r2SCAN gives Y2FeZnC (P4/mmm) an absorption of a small sphere in water (400 to 700 nm) of 15 μm²/μm³ and an absorption of a small sphere in water (700 to 1350 nm) of 8.0 μm²/μm³.

r2SCAN gives Ca$_2$Cu$_9$Zn$_3$ (#21) an absorption of a small sphere in water (400 to 700 nm) of 23 μm²/μm³ and an absorption of a small sphere in water (700 to 1350 nm) of 2.7 μm²/μm³.

r2SCAN gives V$_2$Mo (#69) an absorption of a small sphere in water (400 to 700 nm) of 11 μm²/μm³ and an absorption of a small sphere in water (700 to 1350 nm) of 4.2 μm²/μm³.

r2SCAN gives Sr$_2$Pt$_4$AuSi$_3$ (#115) an absorption of a small sphere in water (400 to 700 nm) of 24 μm²/μm³ and an absorption of a small sphere in water (700 to 1350 nm) of 5.9 μm²/μm³.

r2SCAN predicts that Sc$_2$Rh$_5$AuB$_2$ (#127) has an absorption of a small sphere in water (400 to 700 nm) of 14 μm²/μm³ and an absorption of a small sphere in water (700 to 1350 nm) of 3.9 μm²/μm³.

r2SCAN predicts that SmCoSi (#129) has an absorption of a small sphere in water (400 to 700 nm) of 17 μm²/μm³ and an absorption of a small sphere in water (700 to 1350 nm) of 6.4 μm²/μm³.

r2SCAN gives Rh$_4$Cu$_3$ (#139) an absorption of a small sphere in water (400 to 700 nm) of 9.9 μm²/μm³ and an absorption of a small sphere in water (700 to 1350 nm) of 2.4 μm²/μm³.

r2SCAN gives YAlSi (#187) an absorption of a small sphere in water (400 to 700 nm) of 15 μm²/μm³ and an absorption of a small sphere in water (700 to 1350 nm) of 4.4 μm²/μm³.